Simulation summary

Ca2La4Sb3O2 (I4/mmm) | r2SCAN+rVV10 | ΔE_f -1.96 eV per atom
Mg0.375Zn0.625O/Cd0.1875Zn0.8125O on Mg0.0625Zn0.9375O(10−10) | HSE06 + spin-orbit coupling | band offset CBM(Cd0.1875Zn0.8125O) − CBM(Mg0.375Zn0.625O) -0.888 eV | theoretical band gap E_g of Mg0.375Zn0.625O 3.312 eV | theoretical band gap E_g of Cd0.1875Zn0.8125O 1.955 eV
Mn8LiCo15Si8 (F-43m) | PBEsol+DMFT | largest paramagnetic-state d-shell local moment at long times 3.307 μB | largest instantaneous d-electron local moment 3.501 μB
BaPdGe3 (I4mm) | r²SCAN | electronic DOS at the Fermi energy 0.35 per eV per atom
C22H10Cl4N2 (P-1), at p = 3 GPa | HSE06+D3 | theoretical energy band gap 2.01 eV
boron nitride (P-6m2), temp. 600 K | r2SCAN+rVV10 | 50% quantile of the κ_L-weighted phonon frequency distribution for a 100 nm grain size 587 cm-1 | 90% quantile of the κ_L-weighted phonon frequency distribution for a 100 nm grain size 868 cm-1
LiGa(SeO4)2 (C2/m) | r²SCAN | electron effective mass along b 0.37 m_e | m_e* (15° from [100]) 0.64 m_e | electron effective mass m_e* at 15° from the (001) normal 0.81 m_e
nickel cobalt sulfide (Fd-3m), -2% equibiaxial strain in (001) | PBEsol | volume 13.6 Å^3/atom
TiCO3 (P-1) | r2SCAN+U+rVV10 | ΔE_f -2.36 eV per atom
La2YZnTe5 (Cmc2_1) | r2SCAN+rVV10 | bare plasma frequency ω_pl 2.03 eV | Fermi velocity v_F (rms) 4.50 ×10⁵ m/s | ρ_0λ product 56.5 ×10⁻¹⁶ Ω m² | minimum plasma frequency 0.90 eV | largest principal plasma frequency 2.77 eV | product of bulk resistivity and mean free path (ρ_0λ) along the optimal axis 31.8 ×10⁻¹⁶ Ω m²
Zn3PtO5 (Pmma), spin-restricted | r²SCAN | volume 11.3 Å^3/atom
Ag3SbF12 (P-1), (110) slab, outermost layer F, subsurface F and 2 F | r²SCAN | Δz of surface F (positive away from the slab center) -0.06 Å
Ru4Al13 (C2/m), (001) slab, outermost layer Al, subsurface Al and 2 Ru and, on the other side, outermost layer 2 Al, subsurface 4 Al | r²SCAN | average surface energy of the two slab faces 1.68 J/m² | tensile surface stress averaged over both faces and all in-plane directions 2.3 N/m
Mg13Ir3 (R-3c), (13-41) slab | r²SCAN | specific surface energy 1.06 J/m²
TaOI2Cl (C2/m), light: lamp, lifetime: 1, gap: HSE06, bands: semilocal | AMSET (on r2SCAN's bands) | electron mobility μ_n in the solar cell 1.5 cm2/V·s | hole mobility (μ_h) of the cell's absorber 3.4 cm2/V·s
C6H8N10S2Zn (P-1) | r2SCAN+rVV10 | theoretical energy band gap 3.64 eV